DFT results

Crystal, Symmetry, Method, Heat capacity at constant pressure at 300 K by a learned potential [J/(mol K)]
Li3DyS3, Pm, "a learned potential, quasi-harmonic to first order, at constant pressure, without any electrons' part, on a structure that the potential relaxed and DFT didn't", 154.7
HfTi2W5, I4/mmm, "PET-OMAD, quasi-harmonic to first order, at constant pressure (on a structure that the potential relaxed and DFT didn't)", 192.0
LiDyPdBi, F-43m, "a learned potential, quasi-harmonic to first order, at constant pressure, on a structure that the potential relaxed and DFT didn't", 100.0
NdBO3, Pnma, "a learned potential, quasi-harmonic to first order, at constant pressure, on a structure that the potential relaxed and DFT didn't", 84.0
Cu2ZnAl, Pnma, "a learned potential, quasi-harmonic to first order, at constant pressure, on a structure that the potential relaxed and DFT didn't", 96.4
Li2BaHgSb2, P3m1, "PET-OMAD, quasi-harmonic to first order, at constant pressure, on a structure that the potential relaxed and DFT didn't", 148.8
La4Ga3, I-43d, "a learned potential, quasi-harmonic to first order, at constant pressure, on a structure that the potential relaxed and DFT didn't", 173.6
Zr5BBi3, P63/mcm, "a learned potential, quasi-harmonic to first order, at constant pressure, on a structure that the potential relaxed and DFT didn't", 211.5
NiGa5, I4/mcm, "a learned potential, quasi-harmonic to first order, at constant pressure, on a structure that the potential relaxed and DFT didn't", 147.6
Tb2Pd2In, P4/mbm, "a learned potential, quasi-harmonic to first order, at constant pressure, on a structure that the potential relaxed and DFT didn't", 124.5
Na2Sr2PbO5, P-1, "a learned potential, quasi-harmonic to first order, at constant pressure, on a structure that the potential relaxed and DFT didn't", 218
LiNbTe2, P63/mmc, "PET-MAD, quasi-harmonic to first order, at constant pressure (on a structure that the potential relaxed and DFT didn't)", 96.0